vdW-DF3-opt2 gives KAgO (Cmme) a magnetic moment per formula unit of 0.00 μB. DFT (r2SCAN) gives platinum chromium telluride (Pt2Cr3Te4) (P3m1) (remark: the magnetic order is undecided) a total magnetic moment per formula unit of 4.00 μB. DFT (r2SCAN) gives praseodymium europium ruthenium hydride (PrEuRuH6) (F-43m) (remark: 4f moments left out; the magnetic order is undecided) a magnetic moment of 7.40 μB per formula unit. r2SCAN+U gives barium cobalt platinum oxide (BaCoPtO4) (Cm) a net moment per formula unit of 0.00 μB. DFT (r2SCAN) gives Mn2GaSi (I4/mmm) a total spin moment of 0.00 μB per formula unit. DFT (r2SCAN) predicts that niobium molybdenum germanide (Nb4Mo3Ge) (Im-3m) has a net magnetic moment of 0.00 μB per formula unit. r2SCAN+rVV10 gives PrPd7B (P4/nmm) (remark: 4f moments left out) a total spin moment of 0.00 μB/formula unit. DFT (r2SCAN) gives Zn5SeS4 (I-4) a total spin moment of 0.00 μB per formula unit. DFT (r2SCAN) gives zirconium nickel aluminum silicide (Zr3Ni2Al9Si2) (I4/mmm) a magnetic moment per formula unit of 0.00 μB. DFT (r2SCAN) gives scandium rhodium germanide (Sc2Rh3Ge5) (Cmc2_1) a net magnetic moment of 0.00 μB per formula unit. hybrid DFT (HSE06) gives BaBi6O4(PO4)4 (P-1) a total spin moment of 0.00 μB/formula unit. hybrid DFT (HSE06) gives CaY15In15SiO48 (P1) a total spin moment per formula unit of 0.00 μB. DFT (r2SCAN) gives LaHS (P-6m2) a net magnetic moment of 0.00 μB per formula unit. DFT (r2SCAN) gives TlPb2Te2Br (Immm) a magnetic moment of 0.00 μB per formula unit. DFT (r2SCAN) predicts that cobalt nickel silicide (CoNiSi4) (R-3m) has a magnetic moment of 0.00 μB per formula unit. r2SCAN+rVV10 gives Ag5PO4 (P31m) a total spin moment of 0.00 μB/formula unit. DFT (r2SCAN) gives potassium copper telluride (KCu3Te2) (C2/m) a total spin moment per formula unit of 0.00 μB. DFT (r2SCAN) predicts that La8BiSe7 (Fm-3m) has a magnetic moment per formula unit of 0.00 μB. DFT (r2SCAN) gives VCuSi (I4/mmm) a net magnetic moment of 0.00 μB per formula unit. DFT-PBE predicts that Ca2FeO3Cl (P4/nmm) has a magnetic moment of 0.00 μB per formula unit. DFT (r2SCAN) gives TaRe2Rh3 intermetallic (P2/c) a magnetic moment of 0.00 μB/formula unit. DFT (r2SCAN) gives dysprosium gold silicide (DyAu2Si2) (I4/mmm) (remark: 4f moments left out) a magnetic moment of 0.00 μB per formula unit. r2SCAN+rVV10 predicts that Ba4In2Te2Se5 (P4/mbm) has a magnetic moment of 0.00 μB/formula unit. r2SCAN+rVV10 gives aluminum oxide (Al12O17) (Cmcm) a total magnetic moment of 0.00 μB per formula unit. DFT (r2SCAN) predicts that thallium vanadium chloride (TlVCl3) (P6_3/mmc) has a net magnetic moment of 0.00 μB per formula unit. DFT (r2SCAN) gives lithium iron palladium nitride (Li2Fe11Pd3N4) (C2/m) a net magnetic moment per f.u. of 31.62 μB. DFT-PBE predicts that cesium chromium sulfide (Cs2CrS2) (Ibam) (remark: other calculations of this phase find no net moment) has a net moment of 4.0 μB/formula unit. PBE+U predicts that EuIn2Ir4Ge4 (I-42m) has a net magnetic moment of 0.00 μB per formula unit. DFT (r2SCAN) gives barium rhodium sulfide (Ba6RhS) (R-3) a total magnetic moment of 0.8 μB/formula unit. r2SCAN+rVV10 predicts that Zn7(CN2)6(OH)F (Imm2) has a net magnetic moment of 0.00 μB/formula unit. r2SCAN+rVV10 gives barium indium telluride (BaIn2Te2) (Pmm2) a magnetic moment per formula unit of 0.00 μB. hybrid DFT (HSE06) gives Ge5Te6 (R-3) a magnetic moment of 0.00 μB per formula unit.